DFT results

We ran HSE06 + spin-orbit coupling on p-type carriers in Ba<sub>6</sub>OS<sub>2</sub>Se<sub>3</sub> (C2/m) and found that its Seebeck coefficient at 900 K (doping 1e+18 per cm³) is 727 μV/K, its Seebeck coefficient at 900 K (doping 1e+19 per cm³) is 530 μV/K, its Seebeck coefficient at 900 K (doping 1e+20 per cm³) is 336 μV/K and its Seebeck coefficient at 900 K (doping 1e+21 per cm³) is 167 μV/K. When a (11-20) slab of Li<sub>4</sub>N<sub>2</sub>Zn (R-3m) (t<sub>film</sub> = 5.4 Å) is calculated with mBEEF (remark: doubtful: it includes the strain energy of another functional's geometry), the surface energy is 0.86 J/m2. When MgLu3O (R-3m) (on the lattice of MgGd3O) is calculated with optB88-vdW+U, the density of states within about 0.4 eV of the Fermi level is 0.746 states/eV per atom. We ran HSE06 on NpRb<sub>2</sub>Se<sub>6</sub>U (Fm-3m) and found that its calculated band gap is 0.70 eV. When SnZnZr<sub>4</sub> (P4/mcc) is calculated with r2SCAN, the elastic constant (C11) is 154 GPa, the elastic constant (C12) is 79.5 GPa, the elastic constant (C13) is 81.1 GPa, the elastic constant (C33) is 178 GPa, the elastic constant (C44) is 77.4 GPa and the elastic constant (C66) is 31.9 GPa. When O<sub>6</sub>ScY<sub>3</sub> (R-3) is calculated with r2SCAN with HSE06 band edges, the p type limit above valence band is 0.77 eV. When GaInO<sub>5</sub>Ti (Pnma) is calculated with r2SCAN, the density is 5.85 g/cm³ and the cohesive energy is 5.40 eV/atom. We ran r2SCAN on BaCa<sub>4</sub>Co<sub>2</sub>N<sub>4</sub> (P4/ncc) and found that its highest phonon frequency is 753 cm-1, its highest longitudinal phonon frequency at gamma is 753 cm-1, its mean phonon frequency is 269 cm-1, its Debye temperature of the mean phonon frequency is 516 K, its widest phonon gap is 254 cm-1 and its zero point energy is 50.0 meV/atom. When Ca2Pt4Si3As (P-4m2) is calculated with r2SCAN, the width of hyperbolic range is 0.00 eV and the mean interband ε2 from 800 to 2500 nm is 38. When MgZnSn2 (P4/mmm) is calculated with r2SCAN, the reflectance (450 nm) is 80 %, the reflectance (550 nm) is 81 %, the reflectance (633 nm) is 83 % and the reflectance (650 nm) is 83 %. We ran LDA (VWN) on Co<sub>9</sub>MnV<sub>2</sub> (P4/mmm) (remark: doubtful: the run may have ended in a false, metastable or unconverged electronic or spin state) and found that its largest spin moment on one atom is 0.000 μB. When BiNi<sub>6</sub>Y<sub>12</sub> (Im-3) is calculated with r2SCAN, the site moments (Ni) is 0.06 μB. When GePb<sub>4</sub>STe<sub>4</sub> (I4mm) is calculated with r2SCAN, the hole mass (harmonic mean over directions) is 0.143 m_e. We ran r2SCAN on Mg3Rh4Sn (R-3m) and found that its states at Fermi level with spin-orbit coupling is 0.32 per eV per atom. When a (010) slab of CuGaS<sub>2</sub> (Pca2<sub>1</sub>) is calculated with r2SCAN, the surface energy is 0.50 J/m2. We ran r2SCAN on Sc8C3Se2 (C2/m) and found that its field gradient Vzz (Se) is 4.36 ×10²¹ V/m² and its field gradient's asymmetry (Se) is 0.95.